Calculated properties

| Crystal | Symmetry | Method | Remark | Net magnetic moment [μB/formula unit] |
|---|---|---|---|---|
| marokite (CaMn₂O₄) | - | B3LYP | in its own antiferromagnetic order | 0.00 |
| CaSn4Te5 | I4/mmm | optB86b-vdW | - | 0.00 |
| Fe₃Pt₂ | I4/mmm | TPSS | - | 8.76 |
| PrScAgZn | P4mm | DFT (PBEsol) | another spin order may be lower | 2.51 |
| ScV3O6 | R3 | r2SCAN meta-GGA | other calculations of this phase find no net moment | 6.0 |
| KSrFeF₆ | P312 | r2SCAN+U | - | 0.00 |
| Na₂Li₄MnO₅ | I4mm | r2SCAN meta-GGA | another spin order may be lower | 3.0 |
| Fe2ZnGa | I4/mmm | DFT (PBEsol) | - | 0.00 |
| MnPd₃Ni₁₂ | P4/mmm | r2SCAN meta-GGA | another spin order may be lower | 13.79 |
| Ti₂TaVO₈ | P1 | HSE06 hybrid DFT | another spin order may be lower | 2.00 |
| NiFe | R3̄m | DFT-LDA | - | 3.10 |
| W3MoCu2Co10 | P4/mmm | MVS | another spin order may be lower | 5.86 |